Calculated properties

With r²SCAN with the coupling to phonons, we obtain for Mg₂ZrIn₃ (P4/mmm, No. 123) (spin-orbit: if heavy) a Sommerfeld coefficient γ (r2SCAN, SOC-corrected where applicable) of 14.01 mJ/(mol K²).
With a fit to the RPA's screening (on r²SCAN's bands), we obtain for AgGaGeSe₄ (I-4, No. 82) an inverse screening length of 1.21 Å⁻¹.
With r²SCAN, we obtain for Cs₂PbF₆ (P-3m1, No. 164) (remark: without LO-TO splitting) a highest-frequency Γ mode without LO–TO splitting of 500 1/cm.
Calculations on MgCuSe₂ (Cm, No. 8) with GGA-PBEsol (remark: without LO-TO splitting) yield a highest-frequency Γ mode without LO–TO splitting of 283 1/cm.
With HSE, we obtain for C₂₈H₂₈MnN₆O₁₂ (P-1, No. 2) a calculated smallest valence-to-conduction band separation at the same k-point of 2.95 eV.
Calculations on NaInSnF₆ (P312, No. 149) with PET-MAD-S 1.6 (machine-learned potential) yield a V/N of 18 Å³/atom.
With GGA-PBEsol, we obtain for LiIrSe₂ (P-3m1, No. 164) (remark: doubtful) an orientationally averaged electronic relative permittivity εr,∞ of 16.65, a lattice thermal conductivity (κxx + κyy + κzz)/3 at room temperature of 10.65 W/m-K, a lattice thermal conductivity perpendicular to the c axis at room temperature of 15.07 W/m-K, a c-axis lattice thermal conductivity at room temperature of 1.818 W/m-K, an average lattice thermal conductivity of the isotopically pure crystal at room temperature of 10.86 W/m-K and a polarization-averaged long-wavelength refractive index of 4.081.
With HSE06+SOC, we obtain for the interface of AlGaN (50% Al) with AlGaN (25% Al), coherently strained to (0001)-oriented GaN an Ec(second layer) - Ec(first layer) of -0.339 eV, a calculated energy gap of the first layer of 4.121 eV and a calculated energy gap of the second layer of 3.683 eV.
Calculations on Y₂RuZn₃ (R-3m, No. 166) with r²SCAN yield an elastic stiffness constant C11 of 150 GPa, an elastic stiffness constant C12 of 77.0 GPa, an elastic stiffness constant C13 of 69.3 GPa, an elastic stiffness constant C33 of 184 GPa, an elastic stiffness constant C44 of 66.1 GPa and an elastic stiffness constant C14 of 11.8 GPa.
Calculations on Sr₂SbF (P2₁/c, No. 14) with r²SCAN yield a volumetric mass density of 4.42 g/cm^3, an E_hull (compound itself excluded from the hull) of 80 meV per atom and a cohesive energy (E_coh) of 4.07 eV atom⁻¹.
With r²SCAN, we obtain for Sr₂MnZnO₂SeS (P3m1, No. 156) (m/n superlattice, m = 2, n = 2) a strong optical absorption onset E_onset at 10 μm⁻¹ of 3.832 eV, a R at 589 nm of 15.66 %, a refractive index n (λ = 589 nm) of 2.310, an imaginary refractive index (589 nm) of 0.025, a refractive index n (λ = 193 nm) of 2.239 and an imaginary refractive index (193 nm) of 1.291.
Calculations on Mg₃ZrZn₄ (P4/mmm, No. 123) with r²SCAN yield a main component Vzz of the EFG tensor at Zr of -2.95 ×10²¹ V/m², an electric field gradient asymmetry η at the zirconium nucleus of 0.00, an absolute value of eQV_zz/h at the zirconium nucleus of 12.5 MHz, a Zr NQR frequency ν_NQR (highest line) of 3.76 MHz, a main component Vzz of the EFG tensor at Zn of -2.07 ×10²¹ V/m² and an electric field gradient asymmetry η at the zinc nucleus of 0.92.
Calculations on MgMoN₂ (P6₃/mmc, No. 194) (+4.5% shear deformation between [11-20] and [0001]) with HSE yield a calculated electronic band gap of 1.2 eV.
Calculations on Ge₂SnSe₂Te₂ (C2/m, No. 12) with r²SCAN+rVV10 (remark: doubtful: it relaxed to a cell whose proportions differ from the given one's by over 8%) yield a formation energy per atom of -0.1 eV atom⁻¹.
With r²SCAN+rVV10, we obtain for Cs₂PbZn₂Se₄ (C2/m, No. 12) a Bader partial charge averaged over Cs sites of 0.78 e, a Bader partial charge averaged over Pb sites of 0.96 e, a Bader partial charge averaged over Zn sites of 0.79 e and a Bader partial charge averaged over Se sites of -1.02 e.
With vdW-DF2, we obtain for Ba₂Sr₂P₂O (I4/mmm, No. 139) a formation energy per atom of -1.9 eV atom⁻¹.
With r²SCAN+D4, we obtain for Ac₂Ge₂Te (R-3m, No. 166) a formation energy per atom of -1.2 eV atom⁻¹.
With r²SCAN, we obtain for Ag₆Au₅Ga (Immm, No. 71) a mean interband ε″ (800–2500 nm) of 24.
Calculations on La4CuGe8 (Pmm2) with r²SCAN yield a spectral reflectance R(λ) at 450 nm of 47 %, a spectral reflectance R(λ) at 550 nm of 49 %, a spectral reflectance R(λ) at 633 nm of 52 % and a spectral reflectance R(λ) at 650 nm of 53 %.
Calculations on RhPd₃Pt₂ (P4/mmm, No. 123) with r²SCAN yield a (ρλ)_max (worst transport axis) of 6.96 ×10⁻¹⁶ Ω m² and a spin polarization P of the electric current of 7 %.
With EAM (force field), we obtain for CoAu₅ (Cmmm, No. 65) (remark: not the ground state) a min. optical phonon freq. at Γ (imag. as negative) of 70.13 1/cm.
Calculations on Ba₂Cu₂O₅ (Pna2₁, No. 33) with r²SCAN+SOC (remark: The undoped crystal's own electrons and holes change the coefficient by 10 μV/K or more up to 10¹⁹ per cm³ at 900 K, and the second set's often at heavier doping and lower temperature too. Those values, of which some even have their sign reversed, hang on the gap, and on giving electrons and holes the same relaxation time. r2SCAN usually makes a gap too narrow; The holes are so heavy that they may hop rather than move in bands, which the calculation assumes) yield an undoped thermopower at 900 K with ∇T along a of -740 μV K⁻¹.
Calculations on a substitutionally disordered alloy of Ba₀.₆₅Ca₀.₃₅MoO₄ (I4₁/a, No. 88) with r²SCAN yield a formation energy per atom of -2.7 eV atom⁻¹.
Calculations on V₃Cr (Fm-3m, No. 225) (same cell size and shape as V₃Mo) with GGA-PBEsol yield a total magnetic moment per atom of 0.0 μB per atom.
Calculations on Mg₃V₂O₈ (Cmce, No. 64) with r²SCAN yield a hydrostatic pressure coefficient of the energy gap of 14.6 meV/GPa, a calculated dE_g/d ln V of -1.75 eV, a calculated direct band gap deformation potential ∂Eg,dir/∂ln V of -1.83 eV and a bulk modulus (K) of 120 GPa.
Calculations on Zn3SnSi2O8 (C2/m) with SevenNet-l3i5 (machine-learned potential) (remark: without LO-TO splitting) yield a highest-frequency Γ mode without LO–TO splitting of 882 1/cm.
Calculations on a F substitutional on Te (F(Te)) in Mg₂CdZn₂Te₅ (I-4m2, No. 119) (Wyckoff position 4f (0, 0.5, 0.65), growth conditions most favorable for the defect) with r²SCAN+rVV10 with HSE06 band edges yield a formation energy (charge +1, Fermi level at VBM) of 0.44 eV, a formation energy (charge -1, Fermi level at VBM) of 3.74 eV, a formation energy (charge -2, Fermi level at VBM) of 6.55 eV and a formation energy (charge -3, Fermi level at VBM) of 8.97 eV.
Calculations on YSc₂Au₃ (P4/mmm, No. 123) with r²SCAN yield a bulk modulus B of 109 GPa.
With r²SCAN with HSE06 band edges, we obtain for Ga₃O₃(PO₄) (R3m, No. 160) an n-type pinning energy below the conduction band minimum of -0.17 eV.
With the study of a defect in HSE06 (with r²SCAN's lattice and size correction), we obtain for a Ni substitutional on Cu (Ni(Cu)) in CuBe₂AlS₄ (Pmn2₁, No. 31) a depth of the defect donor level from the conduction band edge (HSE06 hybrid functional) of 3.16 eV, a HSE06 defect acceptor level above the VBM of 3.08 eV and a deepest defect energy level above the VBM or below the CBM, whichever is closer (DFT-HSE06) of 0.91 eV.
Calculations on Tb₂NpN₄ (Pbam, No. 55) with HSE (remark: 4f levels left out) yield a calculated electronic band gap of 2.2 eV.
Calculations on a Fe substitutional on Sr (Fe(Sr)) in NaCl-type SrO with r²SCAN with HSE06 band edges yield a (3+/2+) charge transition level below the CBM of 4.71 eV, a (2+/+) charge transition level above the VBM of 1.10 eV, a (2+/+) charge transition level below the CBM of 3.70 eV, a (+/0) charge transition level above the VBM of 2.35 eV and a (+/0) charge transition level below the CBM of 2.45 eV.